First-principles data

Crystal & Symmetry & Case & Theory & Remark & Surface energy [J/m²] \\
\hline
LaPtBi & P63mc & (11-20) surface, 9.4 Å film & MACE-MPA-0 (machine-learned potential) & - & 0.72 \\
RuPS & #14 & (001)-oriented surface & r2SCAN+rVV10 & - & 1.64 \\
Pt5Te6 & #163 & (2-1-12)-oriented surface & r2SCAN+D4 & - & 0.51 \\
Pt12Ca2Si7 & #147 & (10-11)-oriented surface & r2SCAN & - & 1.32 \\
aluminium perrhenate & #206 & (301)-oriented surface & r2SCAN & perhaps lowered by a distortion & 0.47 \\
Sc2BiSbO8 & Cmmm & (010) surface, 10.4 Å film & HSE06 & - & 0.68 \\
CoVAs & #62 & (001)-oriented surface, film 10.3 angstroms in thickness & PET-OMat-S (machine-learned potential) & - & 1.88 \\
SnSrBr4 & #12 & (201)-oriented surface & r2SCAN & - & 0.07 \\
Sr4Bi2O & I4mm & (101) surface & r2SCAN+rVV10 & - & 0.78 \\
CdPbCs2O4 & #82 & (100)-oriented surface & r2SCAN & - & 0.46 \\
Ba2CdAsBi & #36 & (100)-oriented surface, film 7.1 angstroms in thickness & PET-MAD-S 1.6+D3(BJ) (machine-learned potential) & - & 0.79 \\
Al2CaGe2 & #164 & (10-11)-oriented surface & r2SCAN+rVV10 & - & 0.78 \\
EuBN2 & #167 & (11-20)-oriented surface, outermost layer N, subsurface 2 Eu & r2SCAN & - & 1.62 \\
CdCu2SiSe3S & #31 & (110)-oriented surface & r2SCAN+rVV10 & - & 0.40 \\
Nb3S2 & I4/mmm & (001) surface & LDA & - & 0.21 \\
Ga3Te2S & Cm & (011) surface & r2SCAN+rVV10 & - & 0.51 \\